At the r2SCAN+U+rVV10 level, C2H18MnN2O12S2 (P-1, triclinic) shows an electron density-of-states effective mass of 0.52 m_e, a conduction band effective density of states Nc at 300 K of 9.5e+18 cm^-3, an energy offset of the next same-spin conduction band of 1.76 eV, an energy of the opposite-spin conduction band minimum above the CBM of 0.14 eV, a hole mass of 36 m_e and a mdh* of 11 m_e.
According to r2SCAN+rVV10, C9H12F9OP (R3c, rhombohedral) has an electron density-of-states effective mass of 1.3 m_e, a conduction band effective density of states Nc at 300 K of 3.5e+19 cm^-3, a ΔE to next CB of 0.72 eV, a hole mass of 5.8 m_e, a mdh* of 18 m_e and a valence-band effective DOS at 300 K of 1.9e+21 cm^-3.
According to r2SCAN+rVV10, Cl4ILiPa (C2/m, monoclinic) has an electron density-of-states effective mass of 15 m_e, a conduction band effective density of states Nc at 300 K of 1.4e+21 cm^-3, an energy offset of the next same-spin conduction band of 0.06 eV, a mdh* of 29 m_e, a valence-band effective DOS at 300 K of 3.8e+21 cm^-3 and an energy separation to the next valence band of the same spin of 0.00 eV.
At the r2SCAN+U level, Fe3O24P6SbSr2 (R3, rhombohedral) shows an electron density-of-states effective mass of 9.9 m_e, a conduction band effective density of states Nc at 300 K of 7.9e+20 cm^-3, an energy offset of the next same-spin conduction band of 0.01 eV, an energy of the opposite-spin conduction band minimum above the CBM of 0.11 eV, a hole mass of 8.0 m_e and a mdh* of 6.2 m_e.
According to r2SCAN meta-GGA, Al2O3 (Pna21, orthorhombic) has an electron density-of-states effective mass of 0.39 m_e, a conduction band effective density of states Nc at 300 K of 6.2e+18 cm^-3, a ΔE to next CB of 1.90 eV, a hole mass of 8.7 m_e, a mdh* of 9.9 m_e and a valence-band effective DOS at 300 K of 7.8e+20 cm^-3.
According to r2SCAN meta-GGA, O12P3VZr (R3c, rhombohedral) has an electron density-of-states effective mass of 11 m_e, a conduction band effective density of states Nc at 300 K of 9.4e+20 cm^-3, a ΔE to next CB of 0.00 eV, a hole mass of 5.7 m_e, a mdh* of 14 m_e and a valence-band effective DOS at 300 K of 1.3e+21 cm^-3.
According to r2SCAN+rVV10, EuHgS4Sn (Ama2, orthorhombic) has an electron density-of-states effective mass of 0.58 m_e, a conduction band effective density of states Nc at 300 K of 1.1e+19 cm^-3, an energy offset of the next same-spin conduction band of 0.01 eV, a mdh* of 45 m_e, a valence-band effective DOS at 300 K of 7.6e+21 cm^-3 and an energy separation to the next valence band of the same spin of 0.00 eV.
According to r2SCAN+rVV10, C8H15Cl3HgN2 (Cc) has an electron density-of-states effective mass of 2.8 m_e, a conduction band effective density of states Nc at 300 K of 1.2e+20 cm^-3, a ΔE to next CB of 0.33 eV, a hole mass of 6.1 m_e, a mdh* of 7.1 m_e and a valence-band effective DOS at 300 K of 4.7e+20 cm^-3.
At the r2SCAN+rVV10 level, Tl2TiS4 (Pbca) shows an electron density-of-states effective mass of 4.7 m_e, a conduction band effective density of states Nc at 300 K of 2.5e+20 cm^-3, a ΔE to next CB of 0.00 eV, a hole mass of 1.2 m_e, a mdh* of 4.1 m_e and a valence-band effective DOS at 300 K of 2.1e+20 cm^-3.
According to r2SCAN+U, AlFeO3 (Pnma, orthorhombic) has an electron density-of-states effective mass of 19 m_e, a conduction band effective density of states Nc at 300 K of 2e+21 cm^-3, an energy offset of the next same-spin conduction band of 0.03 eV, a hole mass of 4.4 m_e, a mdh* of 5.6 m_e and a valence-band effective DOS at 300 K of 3.4e+20 cm^-3.
At the r2SCAN meta-GGA level, O9RuS3 (Cc, monoclinic) shows an electron density-of-states effective mass of 7.5 m_e, a conduction band effective density of states Nc at 300 K of 5.2e+20 cm^-3, a ΔE to next CB of 0.32 eV, a hole mass of 17 m_e, a mdh* of 18 m_e and a valence-band effective DOS at 300 K of 1.9e+21 cm^-3.
At the r2SCAN+U level, CaCr2O(PO4)2 (Pnma) shows an electron density-of-states effective mass of 5.7 m_e, a conduction band effective density of states Nc at 300 K of 3.4e+20 cm^-3, an energy offset of the next same-spin conduction band of 0.00 eV, an energy of the opposite-spin conduction band minimum above the CBM of 0.84 eV, a hole mass of 10 m_e and a mdh* of 9.1 m_e.
According to r2SCAN+rVV10, I4K2Pd (I4/mmm, tetragonal) has an electron density-of-states effective mass of 2.0 m_e, a conduction band effective density of states Nc at 300 K of 7.1e+19 cm^-3, a ΔE to next CB of 3.92 eV, a hole mass of 0.78 m_e, a mdh* of 1.1 m_e and a valence-band effective DOS at 300 K of 2.8e+19 cm^-3.
According to r2SCAN meta-GGA, BiCl4Nd3O4 (Pmm2, orthorhombic) has an electron density-of-states effective mass of 0.95 m_e, a conduction band effective density of states Nc at 300 K of 2.3e+19 cm^-3, a ΔE to next CB of 0.61 eV, a hole mass of 2.2 m_e, a mdh* of 2.3 m_e and a valence-band effective DOS at 300 K of 8.6e+19 cm^-3.
At the r2SCAN+rVV10 level, HfSe8Zr3 (R-3m, rhombohedral) shows an electron density-of-states effective mass of 0.90 m_e, a conduction band effective density of states Nc at 300 K of 2.1e+19 cm^-3, a ΔE to next CB of 0.02 eV, a hole mass of 0.39 m_e, a mdh* of 0.97 m_e and a valence-band effective DOS at 300 K of 2.4e+19 cm^-3.
According to r2SCAN meta-GGA, BeSe2Zn (Pna21, orthorhombic) has an electron density-of-states effective mass of 0.21 m_e, a conduction band effective density of states Nc at 300 K of 2.4e+18 cm^-3, a ΔE to next CB of 0.18 eV, a hole mass of 0.89 m_e, a mdh* of 1.3 m_e and a valence-band effective DOS at 300 K of 3.7e+19 cm^-3.
According to r2SCAN meta-GGA, Al2MgO4 (P3m1, trigonal) has an electron density-of-states effective mass of 0.42 m_e, a conduction band effective density of states Nc at 300 K of 6.7e+18 cm^-3, a ΔE to next CB of 1.02 eV, a hole mass of 7.1 m_e, a mdh* of 14 m_e and a valence-band effective DOS at 300 K of 1.3e+21 cm^-3.
At the r2SCAN+rVV10 level, C6H11NO2 (P-1, triclinic) shows an electron density-of-states effective mass of 4.8 m_e, a conduction band effective density of states Nc at 300 K of 2.7e+20 cm^-3, a ΔE to next CB of 0.13 eV, a hole mass of 7.9 m_e, a mdh* of 11 m_e and a valence-band effective DOS at 300 K of 9.4e+20 cm^-3.
According to r2SCAN+rVV10, Ac2Na3PmTe6 (C2/m, monoclinic) has an electron density-of-states effective mass of 1.1 m_e, a conduction band effective density of states Nc at 300 K of 2.7e+19 cm^-3, a ΔE to next CB of 0.33 eV, a hole mass of 0.95 m_e, a mdh* of 2.3 m_e and a valence-band effective DOS at 300 K of 8.6e+19 cm^-3.
According to r2SCAN meta-GGA, Na4S8TiY3 (R-3m, rhombohedral) has an electron density-of-states effective mass of 3.8 m_e, a conduction band effective density of states Nc at 300 K of 1.8e+20 cm^-3, an energy offset of the next same-spin conduction band of 0.00 eV, a hole mass of 6.3 m_e, a mdh* of 8.6 m_e and a valence-band effective DOS at 300 K of 6.4e+20 cm^-3.
At the r2SCAN+rVV10 level, Ba2ZnAsP (Pmmn) shows an electron density-of-states effective mass of 0.98 m_e, a conduction band effective density of states Nc at 300 K of 2.4e+19 cm^-3, a ΔE to next CB of 0.00 eV, a hole mass of 0.38 m_e, a mdh* of 0.96 m_e and a valence-band effective DOS at 300 K of 2.3e+19 cm^-3.
According to r2SCAN meta-GGA, NaClO2 (C2/c) has an electron density-of-states effective mass of 1.7 m_e, a conduction band effective density of states Nc at 300 K of 5.8e+19 cm^-3, a ΔE to next CB of 0.00 eV, a hole mass of 5.9 m_e, a mdh* of 6.4 m_e and a valence-band effective DOS at 300 K of 4.1e+20 cm^-3.
According to r2SCAN meta-GGA, LaNOSr (P4/mmm, tetragonal) has an electron density-of-states effective mass of 0.51 m_e, a conduction band effective density of states Nc at 300 K of 9.1e+18 cm^-3, a ΔE to next CB of 2.38 eV, a hole mass of 0.65 m_e, a mdh* of 1.4 m_e and a valence-band effective DOS at 300 K of 4.4e+19 cm^-3.
At the r2SCAN meta-GGA level, AgF6InZn (P-31c, trigonal) shows an electron density-of-states effective mass of 0.50 m_e, a conduction band effective density of states Nc at 300 K of 8.9e+18 cm^-3, a ΔE to next CB of 1.34 eV, a hole mass of 5.9 m_e, a mdh* of 18 m_e and a valence-band effective DOS at 300 K of 2e+21 cm^-3.